Compound & Symmetry & Functional & Mean electron mass [m_e] \\
\hline
AcO4Rb2Y & #10 & r²SCAN & 0.58 \\